Simulation summary

YAlS3 (Imma) by GGA-PBEsol => unit cell volume (Z = 4) 388.3 Å³, volume per atom 19.41 Å³
trigonal Hf₂ZrSe₆ (P-31m) by LDA => unit cell volume (Z = 1) 209.1 Å³